Calculated properties

| compound | space group | theory | result |
|---|---|---|---|
| FeCo4Pt | P6/mmm | r2SCAN | cell volume 71.62 Å³; number of formula units Z 1; volume per atom 11.94 Å³ |
| Cd3Hg2S5 | R3m | PBEsol | cell volume (hexagonal axes) 748.8 Å³; number of formula units Z 3 |
| PtInGa | P4/nmm | HSE06 | cell volume 117.9 Å³; number of atoms in the cell 6; volume per atom 19.64 Å³ |
| KBaRuH7 | P-421m | r2SCAN | cell volume 283.2 Å³; number of formula units Z 2 |